CsTlMn2Cl6 (space group C2/c) by r²SCAN+U+rVV10 -> largest spin moment within a sphere 4.30 μB, best other order less best altermagnet -0.2 meV per magnetic atom
TaCrB4 (space group Immm) by r²SCAN -> largest spin moment within a sphere 2.42 μB
CuIrTaO6 (space group Pc) by r²SCAN+U -> largest spin moment within a sphere 0.71 μB, best other order less best altermagnet -6.6 meV per magnetic atom
TiCoIrGa (space group F-43m) by r²SCAN -> largest spin moment within a sphere 1.47 μB
InCrF3 (space group C2/m) by r²SCAN+U+rVV10 -> largest spin moment within a sphere 3.17 μB
Mn(SO4)Cl (space group C2/c) by r²SCAN+U -> largest spin moment within a sphere 3.42 μB, best other order less best altermagnet -8.4 meV per magnetic atom
silver ferrite (AgFeO2) (space group C2/c) by r²SCAN+U -> largest spin moment within a sphere 3.98 μB, best other order less best altermagnet -3.5 meV per magnetic atom
ZrMn6Ga2Sn4 (space group P6/mmm) by r²SCAN -> largest spin moment within a sphere 3.63 μB, best other order less best altermagnet -81 meV per magnetic atom
C5H4MnN2O5 (space group P21) by r²SCAN+rVV10 -> largest spin moment within a sphere 4.15 μB, mean spin splitting in the top 1 eV of filled states 0.001 eV, mean spin splitting in the bottom 1 eV of empty states 0.028 eV
6H-perovskite Ba3MgIr2O9 by r²SCAN -> largest spin moment within a sphere 0.34 μB, best other order less best altermagnet -9.5 meV per magnetic atom
G-phase MnAl12 by r²SCAN -> largest spin moment within a sphere 2.09 μB
Na2PbPuI8 (space group P2/m) by r²SCAN+U -> largest spin moment within a sphere 4.45 μB
NiSbO2 (space group R-3m) by r²SCAN+U -> largest spin moment within a sphere 1.67 μB
Ag2TcF7 (space group C2/c) by r²SCAN -> largest spin moment within a sphere 1.16 μB
Cs3Y2PaS6 (space group C2/m) by r²SCAN+rVV10 -> largest spin moment within a sphere 0.99 μB
NH4MnPO4·H2O (space group Pmn21) by r²SCAN+U+rVV10 -> largest spin moment within a sphere 4.22 μB, mean spin splitting in the top 1 eV of filled states 0.004 eV, mean spin splitting in the bottom 1 eV of empty states 0.002 eV, best other order less best altermagnet 0.0 meV per magnetic atom
AgVS2 (space group P-6m2) by r²SCAN -> largest spin moment within a sphere 0.85 μB
VCr3Rh4 (space group I4/mmm) by r²SCAN -> largest spin moment within a sphere 2.97 μB
SrMnSeO6 (space group P312) by r²SCAN+U -> largest spin moment within a sphere 2.58 μB
Hf2VNi2Pd2As4 (space group Pm) by r²SCAN -> largest spin moment within a sphere 1.69 μB
Ti12ZnGa3 (space group P4/mmm) by r²SCAN -> largest spin moment within a sphere 0.57 μB, best other order less best altermagnet -8.4 meV per magnetic atom
La2PdScO6 (space group C2/m) by r²SCAN -> largest spin moment within a sphere 0.53 μB
Zr2CoRh (space group P21/m) by r²SCAN -> largest spin moment within a sphere 0.85 μB
CrRuAs (space group P-62m) by r²SCAN -> largest spin moment within a sphere 3.25 μB
K3Zn2NiF9 (space group P-3m1) by r²SCAN+U -> largest spin moment within a sphere 1.75 μB
SrFeIrAs2 (space group I-4m2) by r²SCAN -> largest spin moment within a sphere 2.85 μB
UOs3B2 (space group P6/mmm) by r²SCAN -> largest spin moment within a sphere 1.49 μB
Mg14CrSb (space group P-6m2) by r²SCAN -> largest spin moment within a sphere 4.09 μB
UBiSb (space group P4/nmm) by r²SCAN+rVV10 -> largest spin moment within a sphere 2.40 μB
AlVAsO6 (space group P42nm) by r²SCAN+U -> largest spin moment within a sphere 0.81 μB, mean spin splitting in the top 1 eV of filled states 0.017 eV, mean spin splitting in the bottom 1 eV of empty states 0.064 eV, best other order less best altermagnet 1.7 meV per magnetic atom
Ca2Fe7O11 (space group C2/m) by r²SCAN+U -> largest spin moment within a sphere 3.88 μB
Sr2FeAlO5 (space group Cmc21) by r²SCAN+U -> largest spin moment within a sphere 3.80 μB, best other order less best altermagnet -9.8 meV per magnetic atom